First-principles data

We ran rev-vdW-DF2 on Mo1 Pt2 Si3 [Pmc2_1, No. 26] and found that its volume of the unit cell (12 atoms) is 178.9 Å³.
We ran HSE06 hybrid DFT on ZnSnF6 [R-3] and found that its volume of the unit cell (hexagonal axes, Z = 3) is 349.0 Å³.
When C1 Nb1 V1 [P3m1, No. 156] is calculated with r2SCAN meta-GGA, the volume of the unit cell (Z = 1) is 37.50 Å³.
We ran r2SCAN meta-GGA on Ca1 F5 Sr1 [P4/mmm, No. 123] and found that its volume of the unit cell is 91.84 Å³ and its number of atoms in the cell is 7.
We ran PET-OMAD-S (machine-learned potential) on magnesia (MgO) [Fm-3m, No. 225] and found that its volume of the unit cell is 75.07 Å³, its number of formula units Z is 4 and its volume per atom is 9.384 Å³.
We ran rev-vdW-DF2 on Sr3Ca3SnS8 [R-3m] and found that its volume of the unit cell (hexagonal axes, 45 atoms) is 1191 Å³ and its volume per atom is 26.46 Å³.
When Ca3WO6 [R-3] is calculated with r2SCAN+U, the volume of the unit cell (hexagonal axes) is 832.8 Å³ and the number of formula units Z is 6.
We ran HISS on Ag2ZnSnSTe3 [Cm] and found that its volume of the unit cell is 471.3 Å³ and its number of atoms in the cell is 16.
When stannic oxide (SnO2) [I4/m, No. 87] is calculated with rigid-ion Morse (force field), the volume of the unit cell (Z = 8) is 361.2 Å³.
When LaCuAsI [P-3m1] is calculated with r2SCAN meta-GGA, the volume of the unit cell (Z = 2) is 229.8 Å³ and the volume per atom is 28.73 Å³.
We ran r2SCAN meta-GGA on Ca1 I1 Lu1 O6 [P-31c, No. 163] and found that its volume of the unit cell (18 atoms) is 248.8 Å³.
When Ag1 Au1 Zr2 [P4mm, No. 99] is calculated with PET-OMAD-S (machine-learned potential), the volume of the unit cell (Z = 1) is 77.25 Å³ and the volume per atom is 19.31 Å³.
When WSeTe [P-3m1] is calculated with PBE+D3(BJ), the volume of the unit cell is 131.3 Å³ and the number of formula units Z is 2.
We ran r2SCAN meta-GGA on Mg1 N2 Sc6 Zn1 [R32, No. 155] and found that its volume of the unit cell (hexagonal axes) is 531.1 Å³ and its number of formula units Z is 3.
We ran DFT (PBE) on Ag2 Cu1 Sn1 [P3m1, No. 156] and found that its volume of the unit cell (Z = 1) is 74.89 Å³.
When Pb4 Po3 Te1 [Pm-3m, No. 221] is calculated with optB88-vdW, the volume of the unit cell is 293.4 Å³ and the number of atoms in the cell is 8.
When Na4IrO4 [I4/m] is calculated with DFT (PBEsol), the volume of the unit cell is 236.8 Å³ and the number of formula units Z is 2.
When YbPd [Pm-3m] is calculated with r2SCAN+rVV10, the volume of the unit cell is 40.80 Å³, the number of formula units Z is 1 and the volume per atom is 20.40 Å³.
When Nb1 Ni1 Pt2 [I4/mmm, No. 139] is calculated with DFT (PBEsol), the volume of the unit cell (8 atoms) is 114.4 Å³.
When Cr3 Fe2 Mo1 [Amm2, No. 38] is calculated with DFT (PBEsol), the volume of the unit cell is 141.1 Å³ and the number of formula units Z is 2.
We ran SevenNet-l3i5 (machine-learned potential) on Hf1 O6 Sr2 Ti1 [P4/mmm, No. 123] and found that its volume of the unit cell is 132.4 Å³, its number of formula units Z is 1 and its volume per atom is 13.24 Å³.
We ran r2SCAN+rVV10 on Br1 Ce1 F1 I1 [R3m, No. 160] and found that its volume of the unit cell (hexagonal axes, 12 atoms) is 340.6 Å³ and its volume per atom is 28.38 Å³.
When Ca1 Se7 Y4 [Cm, No. 8] is calculated with PET-OMat-S (machine-learned potential), the volume of the unit cell (24 atoms) is 636.0 Å³.
When Ga3 Y1 [Pm-3m, No. 221] is calculated with DFT-LDA, the volume of the unit cell (Z = 1) is 72.16 Å³.